{"compound": "Ru₂Co₅Cu₅", "space_group": "No. 156", "system": "Ni-for-Cu substitution (NiCu) (site 3 of 5), 6.67% Ni doping", "method": "PBEsol", "D(E) averaged from about 0.4 eV below to about 0.4 eV above E_F [states/eV per atom]": 0.901, "spin polarization near the Fermi level [%]": -19.20, "total spin magnetic moment of the cell [Bohr magnetons]": 20.79, "maximum local spin moment [Bohr magnetons]": 1.677}
{"compound": "TaWS₃Se", "space_group": "No. 6", "system": "Te-for-S substitution (TeS) (site 6 of 6), site fraction 1/12", "method": "HSE06+D3(BJ)", "remark": "doubtful: the cells may differ in a second way, such as a distortion that only some of them made, so their differences needn't come from the stated change", "D(E) averaged from about 0.4 eV below to about 0.4 eV above E_F [states/eV per atom]": 0.218}
{"compound": "PtPd₉Au₂", "space_group": "No. 123", "system": "In-for-Pd substitution (InPd) (site 2 of 4), site fraction 1/18", "method": "HSE06", "remark": "doubtful: the cells may differ in a second way, such as a distortion that only some of them made, so their differences needn't come from the stated change", "D(E) averaged from about 0.4 eV below to about 0.4 eV above E_F [states/eV per atom]": 0.811}
{"compound": "In5GaP4Bi2", "space_group": "P3m1", "method": "PBEsol", "D(E) averaged from about 0.4 eV below to about 0.4 eV above E_F [states/eV per atom]": 0.181, "Voigt–Reuss–Hill shear modulus [GPa]": 18.93, "Young's modulus (Voigt–Reuss–Hill average) [GPa]": 50.70, "C11 [GPa]": 81.06, "C12 [GPa]": 38.82, "C13 [GPa]": 34.45}
{"compound": "Fe₂TlS₂", "space_group": "No. 139", "method": "PBEsol", "D(E) averaged from about 0.4 eV below to about 0.4 eV above E_F [states/eV per atom]": 0.441}
{"compound": "Cu₃InGa₂Te₆", "space_group": "No. 8", "method": "PBEsol+D3", "D(E) averaged from about 0.4 eV below to about 0.4 eV above E_F [states/eV per atom]": 0.195}
{"compound": "AlB2-type manganese diboride", "method": "optB88-vdW", "D(E) averaged from about 0.4 eV below to about 0.4 eV above E_F [states/eV per atom]": 0.282, "maximum local spin moment [Bohr magnetons]": 2.277, "observed": "ordered moment = 2.6 μB (for Mn, 77 K)"}
{"compound": "Mg₆RhAg₂", "space_group": "No. 164", "method": "r²SCAN-L", "D(E) averaged from about 0.4 eV below to about 0.4 eV above E_F [states/eV per atom]": 0.361}
{"compound": "Sr₃LaNi₈", "space_group": "No. 160", "method": "PBEsol", "D(E) averaged from about 0.4 eV below to about 0.4 eV above E_F [states/eV per atom]": 0.749}
{"compound": "Ta₂TiNb₁₂", "space_group": "No. 87", "system": "-2.25% uniaxial deformation along [001]", "method": "r²SCAN+D3(BJ)", "D(E) averaged from about 0.4 eV below to about 0.4 eV above E_F [states/eV per atom]": 1.377}
{"compound": "Zr12AlGaO2", "space_group": "R-3", "method": "LAK", "D(E) averaged from about 0.4 eV below to about 0.4 eV above E_F [states/eV per atom]": 0.760}
{"compound": "MgLa₂Cu₂", "space_group": "No. 127", "system": "neutral vacant Cu site (VCu), 30-atom simulation cell", "method": "r2SCAN", "D(E) averaged from about 0.4 eV below to about 0.4 eV above E_F [states/eV per atom]": 0.859}
{"compound": "Hf₃Co₂Au₃", "space_group": "No. 189", "method": "PBEsol", "D(E) averaged from about 0.4 eV below to about 0.4 eV above E_F [states/eV per atom]": 0.647}
{"compound": "Sn5Ge10Pb", "space_group": "P3m1", "system": "+2% biaxial strain in the (0001) plane", "method": "optB88-vdW", "D(E) averaged from about 0.4 eV below to about 0.4 eV above E_F [states/eV per atom]": 0.123}
{"compound": "L12 Fe₃Ga", "system": "Cr-for-Ga substitution (CrGa), site fraction 1/8", "method": "r2SCAN", "remark": "doubtful", "D(E) averaged from about 0.4 eV below to about 0.4 eV above E_F [states/eV per atom]": 0.534, "spin polarization near the Fermi level [%]": -49.61, "total spin magnetic moment of the cell [Bohr magnetons]": 54.78, "maximum local spin moment [Bohr magnetons]": 3.389}
{"compound": "Mg₃Zr₂TaZn₃Sn₃", "space_group": "No. 2", "system": "ordering with P-1 symmetry, 56% of pairs unlike", "method": "PBEsol", "D(E) averaged from about 0.4 eV below to about 0.4 eV above E_F [states/eV per atom]": 0.450, "total energy minus that of the P-1 configuration in which 67% of pairs are unlike [meV/atom]": -2.177}
{"compound": "BaMn2PAs", "space_group": "I4mm", "system": "Te substituting for As, 1 in 5", "method": "LDA", "remark": "doubtful: the cells may be in different spin or electronic states, so their differences needn't come from the stated change", "D(E) averaged from about 0.4 eV below to about 0.4 eV above E_F [states/eV per atom]": 1.006}
{"compound": "Ta4Ga2N", "space_group": "Pbam", "system": "neutral N vacancy, 28-atom cell", "method": "PBEsol", "D(E) averaged from about 0.4 eV below to about 0.4 eV above E_F [states/eV per atom]": 0.524}
{"compound": "NbW₂MoS₈", "space_group": "No. 25", "method": "HSE06+D3(BJ)", "D(E) averaged from about 0.4 eV below to about 0.4 eV above E_F [states/eV per atom]": 0.201}
{"compound": "CaTi₂O₄", "space_group": "No. 63", "method": "AM05", "D(E) averaged from about 0.4 eV below to about 0.4 eV above E_F [states/eV per atom]": 0.437}
{"compound": "Sc₄SSe₅", "space_group": "No. 12", "system": "neutral vacant Sc site (VSc) (next to 1 S and 5 Se), 30-atom simulation cell", "method": "r²SCAN+rVV10+SOC", "D(E) averaged from about 0.4 eV below to about 0.4 eV above E_F [states/eV per atom]": 0.159}
{"compound": "Ti₇Sn₄", "space_group": "No. 166", "method": "EV93", "D(E) averaged from about 0.4 eV below to about 0.4 eV above E_F [states/eV per atom]": 1.008}
{"compound": "B20 PdAl", "system": "As-for-Pd substitution (AsPd), site fraction 1/16", "method": "r2SCAN", "D(E) averaged from about 0.4 eV below to about 0.4 eV above E_F [states/eV per atom]": 0.214}
{"compound": "μ-Nb₆Co₇", "space_group": "No. 166", "system": "under an applied pressure of 10 GPa", "method": "r2SCAN", "D(E) averaged from about 0.4 eV below to about 0.4 eV above E_F [states/eV per atom]": 1.066, "spin polarization near the Fermi level [%]": -13.95, "maximum local spin moment [Bohr magnetons]": 1.697}